Computed values

| compound | symmetry | method | remark | highest-frequency Γ mode without LO–TO splitting [1/cm] |
|---|---|---|---|---|
| tetragonal ZrRhAu2 | P4/mmm | r²SCAN | without LO-TO splitting | 182 |